DFT results

At the r2SCAN level, BaZnOSe (Cmcm, orthorhombic) shows a nearest neighbours (Zn–O) of 1.98 Å, a nearest neighbours (Zn–Se) of 2.43 Å and a nearest neighbours (Ba–O) of 2.90 Å.
According to HSE06, Ru$_2$CuAl$_3$ (Cmmm, orthorhombic) has a formation energy of -0.77 eV/atom.
At the r2SCAN+rVV10 level, In6AlP4As3 (R3m) shows a mean electron effective mass of 0.07 m_e.
At the r2SCAN+SOC level, ε1-copper germanide shows a density of states within about 0.2 eV of the Fermi level of 0.265 states/eV per atom.
At the r2SCAN level, Sr$_3$Zn$_4$Ge$_2$ (C2/m, monoclinic) shows an elastic constant (C44) of 38.5 GPa, an elastic constant (C55) of 22.5 GPa, an elastic constant (C66) of 38.6 GPa, an elastic constant (C15) of -17.2 GPa, an elastic constant (C25) of 3.5 GPa and an elastic constant (C35) of -10.0 GPa.
According to r2SCAN+U, Ce(OH)2Cl (P21/m) has a nearest neighbours (O–H) of 0.97 Å, a nearest neighbours (Ce–O) of 2.43 Å and a nearest neighbours (H–Cl) of 2.54 Å.
At the r2SCAN+rVV10 level, Zr$_2$As$_5$ (Cmcm, orthorhombic) shows an interband ε2 (3 eV) of 15 and an interband ε2 (5 eV) of 12.
At the r2SCAN level, cubic cesium lithium molybdate shows a volume of 21.3 Å³/atom.
At the r2SCAN+rVV10 level, ordered Ba$_3$PtI$_{0.5}$Br$_{1.5}$ (C2/m, monoclinic) shows a calculated band gap with spin-orbit coupling of 0.00 eV.
According to HSE06, CrO (chromium(II) oxide) (Cccm, orthorhombic) has a sizes of the largest moments within atomic spheres (Cr) of 2.90 μB.
According to r2SCAN, at 300 K with vibrations, SrAcCrO4 (I4mm) has a volume at 300 K with vibrations by r2SCAN of 13.99 Å³ per atom.
According to r2SCAN, Sc$_2$Mg$_2$Hf (I4/mmm, tetragonal) has a volume of 23.2 Å³/atom.
According to r2SCAN, La$_2$Rh$_2$H$_5$ (Imma, orthorhombic) has a resistivity times mean free path along worst axis of 13.1 ×10⁻¹⁶ Ω m².
According to r2SCAN, NbPdGa (P6$_3$/mmc, hexagonal) has a states at the Fermi level per eV per atom of its element (Nb 4d) of 0.96, a states at the Fermi level per eV per atom of its element (Pd 4d) of 0.26, a states at the Fermi level per eV per atom of its element (Ga 4s) of 0.054 and a states at the Fermi level per eV per atom of its element (Ga 4p) of 0.38.
At the r2SCAN level, Nb5Mo4Au (P4/mmm) shows a resistivity times mean free path along worst axis of 15.1 ×10⁻¹⁶ Ω m².
At the r2SCAN level, the (10-14) surface of BaGa2O(BO3)2 (R32) (ending in O over Ga, O and O, from the bulk band edges) shows a surface ionization energy of 6.39 eV.
At the r2SCAN level, Au$_3$Sn$_6$BiSb$_2$ (C2/m, monoclinic) (+1.5% [001] uniaxial strain, lateral dimensions fixed) shows a lowest optical phonon at the zone centre (negative if imaginary) of 40.28 cm⁻¹.
At the vdW-DF2 level, AlSeF (P-1) shows a volume of 20.8 Å³/atom.
At the DSH level, NaLi$_2$CrF$_6$ (R$\bar{3}$, rhombohedral) shows a calculated band gap of 11.86 eV.
At the HSE06 level, a complex of Be replacing Ga and Ge replacing Ga ($\mathrm{Be_{Ga}}$–$\mathrm{Ge_{Ga}}$) in wurtzite gallium nitride (P6$_3$mc, hexagonal) shows a binding energy (positive if they attract) (Fermi level at the valence band's top) of 0.09 eV, a binding energy (positive if they attract) (Fermi level at mid-gap) of 0.50 eV, a binding energy (positive if they attract) (Fermi level at the conduction band's bottom) of 0.50 eV and a binding energy (positive if they attract) (between neutral defects) of 3.29 eV.
At the r2SCAN+rVV10 level, Pmn21 TaIrTe4(001) on Im-3m K(111) shows a work of separation of 0.71 J/m², a shortest distance across of 3.33 Å and a contact potential of 2.37 eV.
At the r2SCAN level, Ag$_2$PbSSe$_2$ (Cmc2$_1$, orthorhombic) shows a density of 6.129 g/cm³, a mean distance to the nearest neighbour of 2.580 Å, a lattice constant a of 12.90 Å, a lattice constant b of 7.375 Å, a lattice constant c of 6.980 Å and a mean distance from the Pb site to its 4 nearest neighbours of 2.636 Å.
At the r2SCAN level, YRu$_2$Zn$_2$B (P4/mmm, tetragonal) shows a quadrupole coupling size (B) of 1.52 MHz and a highest NQR line (B) of 0.758 MHz.
According to PBEsol, LaAuZnGa$_2$ (I$\bar{4}$m2, tetragonal) has an elastic constant C33 of 142.9 GPa, an elastic constant C44 of 41.78 GPa, a Poisson's ratio (Hill average) of 0.315, a longitudinal speed of sound in a polycrystal of 3.996 km/s, a transverse speed of sound in a polycrystal of 2.076 km/s and an elastic Debye temperature of 256.5 K.